Calculated properties

formula & space group & method & magnetic moment per formula unit [μB] \\
\hline
AgAuF6 & #166 & DFT-r2SCAN & 0.00 \\
Fr2Ta4O11 & P-3m1 & DFT-r2SCAN & 0.00 \\
MgTiN2 & I41/amd & DFT-r2SCAN & 0.00 \\
L12 Ni3Fe & Pm-3m & DFT (LDA) & 4.61 \\
potassium cobalt fluoride (KCoF3) & #123 & DFT-PBEsol & 0.00 \\
Hf4Ta2N5 & #166 & DFT-r2SCAN & 0.00 \\
NbFe4Zn & #216 & DFT-r2SCAN & 7.17 \\
orthorhombic barium titanate & - & DFT-r2SCAN & 0.00 \\
Co2VO4 & #160 & DFT-r2SCAN & 4.00 \\
Bi4MgO9 & #13 & DFT-HSE06 & 0.00 \\
SrCoN & #131 & DFT-r2SCAN & 0.00 \\
Ca2TiSe4 & Pbca & DFT-r2SCAN & 0.00 \\
KLiCoCl4 & P21/m & r2SCAN+U+rVV10 & 0.00 \\
ZrOsGe & #189 & DFT-r2SCAN & 0.00 \\
Rb2EuF6 & #164 & DFT-r2SCAN & 5.00 \\
Ge4Te3Se & #13 & r2SCAN+rVV10 & 0.00 \\